Calculated properties

We ran PET-MAD, by classical dynamics on SrHg2F6 (P-3m1) (element: F, temperature: 800, vacancies: 0) and found that its log10 of F's tracer diffusion coefficient (or its upper limit) at 800 K in the perfect crystal, in dynamics under a universal potential is -5.11 cm²/s, its log10 of F's ionic conductivity (or its upper limit) at 800 K in the perfect crystal, in dynamics under a universal potential is 0.19 S/cm and its activation energy of F's diffusion in the perfect crystal, in dynamics under a universal potential is 0.38 eV.